Simulation summary

UFe4Si4 [I4/m]
functional: PET-OMat-S (machine-learned potential)
remark: not the ground state
V/N: 13.8 Å^3/atom

hexagonal Laves phase Ru2Yb
functional: r2SCAN
V/N: 17.2 Å^3/atom

Ga3RhNi2 [#123]
functional: r2SCAN
V/N: 12.5 Å^3/atom

Ni3S [#63], +1.5% biaxial strain in the (001) plane
functional: PET-OMat-S (machine-learned potential)
V/N: 11.9 Å^3/atom